First-principles data

formula  space group  functional  result
K2Ca(SeO3)2  R-3m, no. 166  DFT-HSE06  theoretical smallest direct gap 5.86 eV; theoretical energy gap including spin-orbit interaction 5.80 eV
FrCeCdSe3  Cmcm, no. 63  DFT-HSE06  theoretical smallest direct gap 3.00 eV